{"formula": "Nd4 O7 S3 Si2", "sg": "No. 141", "xc": "r²SCAN shifted to the HSE06 gap", "refractive index in the long-wavelength limit": 2.17, "high-frequency dielectric constant": 4.70, "refractive index at a wavelength of 589 nm": 2.24, "zero-frequency electronic birefringence Δn(0)": 0.007, "birefringence at 589 nm": 0.005, "Vd": 21}
{"formula": "SiTe4O4F20", "sg": "I-4", "xc": "HSE", "calculated minimum direct band gap [eV]": 6.04}
{"formula": "Be2 Co1", "sg": "No. 191", "case": "treated as non-magnetic", "xc": "r²SCAN", "cell volume per atom [Å³/atom]": 8.3}
{"formula": "Gd2US5", "sg": "Pnma", "xc": "r²SCAN", "Gd spin moment magnitude (with SOC) [μ_B]": 6.96, "U spin moment magnitude (with SOC) [μ_B]": 1.72, "total spin mag. moment incl. SO coupling [μB per formula unit]": 1.88}
{"formula": "zinc-blende cadmium selenide", "xc": "r²SCAN", "slope of the VB edge energy vs. temperature at T = 300 K in a fixed cell [meV/K]": 0.22, "VBM ZPR (fixed lattice) [meV]": 31, "electron–phonon renormalisation of the valence band maximum at 300 K with fixed lattice parameters [meV]": 83}
{"formula": "Ga2 Ge1 O6 Zn1", "sg": "No. 164", "xc": "r²SCAN+D3(BJ)-ATM", "remark": "doubtful: the gap is so narrow that the bands may be crossed or inverted", "calculated bandgap energy [eV]": 0.14}
{"formula": "C2 Cr3 Li1 O12 Y2", "sg": "No. 2", "xc": "r²SCAN", "ρ [g/cc]": 4.16, "formation energy with respect to competing phases [meV/atom]": 34, "cohesion energy [eV per atom]": 6.02}
{"formula": "Mo2C (010)/YRh2 (111)", "xc": "r²SCAN+rVV10", "W_sep [J/m²]": 3.96, "shortest nearest-neighbour distance across the interface [Å]": 2.08, "Φ(Mo2C) − Φ(YRh2) [eV]": 0.648}
{"formula": "pyrochlore bismuth stannate", "sg": "No. 227", "xc": "HSE", "calculated minimum direct band gap [eV]": 4.21, "calculated band gap with SOC [eV]": 3.36, "experiment": "Bi2Sn2O7 (phase not stated): optical gap 2.79 eV (powder, direct-transition Tauc plot, UV-vis diffuse reflectance)"}
{"formula": "Ca1 Cl6 Pa1", "sg": "No. 12", "xc": "r²SCAN+rVV10 shifted to the HSE06 gap", "refractive index in the long-wavelength limit": 1.70, "high-frequency dielectric constant": 2.90, "refractive index at a wavelength of 589 nm": 1.73, "zero-frequency electronic birefringence Δn(0)": 0.042, "birefringence at 589 nm": 0.045, "Vd": 44}
{"formula": "V6WGe", "sg": "Pm-3", "xc": "r²SCAN+SOC", "ΔHf [eV per atom]": -0.18}
{"formula": "Ga2 Ni1 Pt5", "sg": "No. 55", "xc": "r²SCAN", "plasma energy [eV]": 3.00, "RMS Fermi velocity [×10⁵ m/s]": 3.40, "product of resistivity and mean free path [×10⁻¹⁶ Ω m²]": 19.9, "minimum unscreened plasma frequency [eV]": 2.80, "ħω_p (max) [eV]": 3.13, "ρλ along the most favorable axis [×10⁻¹⁶ Ω m²]": 17.8}
{"formula": "Mn1 V4 W1", "sg": "No. 216", "xc": "HSE", "calculated bandgap energy [eV]": 0.00}
{"formula": "CaGa2As2", "sg": "P63/mmc", "case": "at 300 K", "xc": "r²SCAN", "lattice thermal conductivity κL of an individual 100 nm crystallite along the a axis [W/m·K]": 5.4, "intragranular κ_lat along the b axis (grain size 100 nm) [W/m·K]": 5.4, "intragrain lattice thermal conductivity along c for a grain size of 100 nm [W/m·K]": 3.7}
{"formula": "Bi1 Ca2 O6 V1", "sg": "No. 36", "case": "(1 1 0) surface, O-terminated, with CaO beneath", "xc": "r²SCAN", "average surface stress (fxx + fyy)/2 (positive in tension) [N/m]": 0.8}
{"formula": "O5 Sr2 Ti2", "sg": "No. 65", "xc": "r²SCAN+U", "net magnetic moment μ [μB per atom]": 0.00}
{"formula": "antifluorite lithium telluride", "sg": "No. 225", "xc": "AM05", "ΔHf [eV per atom]": -1.00, "experiment": "formation enthalpy -355.64 kJ/mol (298.15 K)"}
{"formula": "Al4 Ni3 Ru2 Ti1", "sg": "No. 99", "xc": "r²SCAN+rVV10", "remark": "doubtful: it includes the strain energy of another functional's geometry", "ΔHf [eV per atom]": -0.71}
{"formula": "As2 Br1 I1 Zn4", "sg": "No. 82", "case": "+1.6% biaxial (100) strain at constant perpendicular cell length", "xc": "GW (G₀W₀@HSE06)", "calculated smallest direct gap [eV]": 2.534}
{"formula": "Ag2 Ca1 Zr2", "sg": "No. 139", "xc": "r²SCAN", "ΔHf [eV per atom]": 0.08}
{"formula": "In1 La1 Te2", "sg": "No. 38", "xc": "LDA", "remark": "without LO-TO splitting", "highest phonon wavenumber at q = 0 (without LO–TO splitting) [1/cm]": 164}
{"formula": "PrBiO2Cl2", "sg": "P4mm", "xc": "r²SCAN shifted to the HSE06 gap", "remark": "4f levels left out", "photon energy hν at the 1 per micron onset of direct absorption [eV]": 3.95, "calculated absorption onset energy minus bandgap [eV]": 0.36, "photon energy hν at the 10 per micron onset of direct absorption [eV]": 5.08, "α_direct at λ = 589 nm [per μm]": 0.00, "theoretical maximum power conversion efficiency of a 0.5 μm thick solar cell from direct absorption [%]": 0.1}
{"formula": "Ca1 Sb2 Zn2", "sg": "No. 164", "case": "electron carriers", "xc": "r²SCAN + SOC", "remark": "The undoped crystal's own electrons and holes change the coefficient by 10 μV/K or more up to 10¹⁹ per cm³ at 300 K, up to 10¹⁹ at 600 K and up to 10²⁰ at 900 K, and the second set's often at heavier doping and lower temperature too. Those values hang on the overlap, and on giving electrons and holes the same relaxation time. r2SCAN can close a real gap. HSE06 gives these bands a gap of 0.27 eV", "thermoelectric power at 600 K and a carrier density of 1e+18 cm⁻³ [μV K⁻¹]": -87, "thermoelectric power at 600 K and a carrier density of 1e+19 cm⁻³ [μV K⁻¹]": -124, "thermoelectric power at 600 K and a carrier density of 1e+20 cm⁻³ [μV K⁻¹]": -144, "thermoelectric power at 600 K and a carrier density of 1e+21 cm⁻³ [μV K⁻¹]": -54}
{"formula": "C1 O1 Ti2", "sg": "No. 141", "xc": "r²SCAN", "r2SCAN resistivity of a square wire of width 8 nm at 300 K, including any spin-orbit correction [micro-ohm cm]": 19.3, "τ_Drude (300 K, r2SCAN, SOC-corrected where applicable) [fs]": 7.7, "electrical resistivity due to phonon scattering at 77 K in the Ziman approximation, using r2SCAN with any correction for spin-orbit interaction [micro-ohm cm]": 1.24, "Drude plasma frequency from r2SCAN, SOC-corrected where applicable [eV]": 5.74, "relative increase in electron-phonon resistivity with temperature at 300 K in r²SCAN (spin-orbit correction included, if any) [% per K]": 0.439, "resistivity anisotropy ρ_max/ρ_min": 4.29}
{"formula": "Cr2Se2BrCl", "sg": "Pmm2", "xc": "r²SCAN+rVV10", "⟨V_Bader⟩(Cr) [Å³]": 10.3, "⟨V_Bader⟩(Se) [Å³]": 26.4, "⟨V_Bader⟩(Br) [Å³]": 33.1, "⟨V_Bader⟩(Cl) [Å³]": 28.4}
{"formula": "Mo1 Ta2 Ti1", "sg": "No. 216", "xc": "PET-OMat-S (machine-learned potential)", "compression modulus [GPa]": 172}
{"formula": "Ge1 Hf2 Ni6", "sg": "No. 164", "xc": "r²SCAN", "magnitude of e²qQ/h at the Ni site [MHz]": 10.4, "max. NQR freq. (Ni) [MHz]": 5.33, "electric field gradient (EFG) Vzz at germanium nuclei [×10²¹ V/m²]": -6.85, "electric field gradient asymmetry η at the germanium nucleus": 0.00, "magnitude of e²qQ/h at the Ge site [MHz]": 32.5, "max. NQR freq. (Ge) [MHz]": 5.41}
{"formula": "O2 S1 Se1 Sn1 Sr2", "sg": "No. 8", "case": "(100) biaxial strain, ε = +0.5%", "xc": "LDA", "calculated smallest direct gap [eV]": 1.901}
{"formula": "Br2 Cs2 Mn1 O6 V2", "sg": "No. 35", "xc": "r²SCAN+U", "upper bound on the polarization switching barrier [meV/atom]": 195, "polar well depth ΔE per atom (upper bound) [meV/atom]": 36.2, "nonpolar reference energy per atom above the polar state [meV/atom]": 36.2}
{"formula": "Ge4 Mg1 Pd3 Sr2", "sg": "No. 115", "xc": "r²SCAN", "magnitude of e²qQ/h at the Mg site [MHz]": 0.579, "max. NQR freq. (Mg) [MHz]": 0.174}
{"formula": "Br6 K2 S1", "sg": "No. 225", "xc": "r²SCAN", "remark": "doubtful", "mh* (harmonic average over directions) [m0]": 1.044}
{"formula": "Ag1 Se3 Y4", "sg": "No. 65", "xc": "r²SCAN", "compression modulus [GPa]": 74}